Computed values

CoSn4 [Ccce] by DFT-HSE06 -> volume of the conventional unit cell 434.6 Å³, number of formula units Z 4
Li18Si3Ge5 [P3m1] by DFT-PBE -> volume of the conventional unit cell 404.3 Å³, number of atoms in the cell 26
PbSnCdSe3 [P2_1/m] by SevenNet-0 (machine-learned potential) -> volume of the conventional unit cell 374.7 Å³, number of atoms in the cell 12, volume per atom 31.23 Å³
LaGaSeS [Pm] by r2SCAN+D3(BJ) -> volume of the conventional unit cell (Z = 1) 93.91 Å³